DFT results

Compound & Space group & Method & Real dielectric function ε$_1$(633 nm) & Imaginary permittivity ε″ at 633 nm \\
\hline
ScMoB$_2$ (scandium molybdenum boride) & No. 38 & r2SCAN & 12 & 17 \\
Ca$_2$IrAu$_3$Ga$_4$ intermetallic & No. 115 & r2SCAN & -10 & 17 \\
CaPd$_5$Si$_2$ (calcium palladium silicide) & No. 71 & r2SCAN & -5.7 & 17 \\
Tl$_4$CaCdO$_8$ (thallium calcium cadmium oxide) & No. 160 & r2SCAN & 5.7 & 3.0 \\
ordered PdSn$_{0.5}$Ge$_{0.5}$ & No. 11 & r2SCAN & -3.8 & 23 \\
Ca$_4$Ni$_2$CuC$_5$ (calcium nickel copper carbide) & No. 12 & r2SCAN & 2.2 & 6.8 \\
MoPd$_3$Pt$_4$ intermetallic & No. 139 & r2SCAN & -17 & 27 \\
MgNiCuGa intermetallic & No. 216 & r2SCAN & -1.3 & 7.1 \\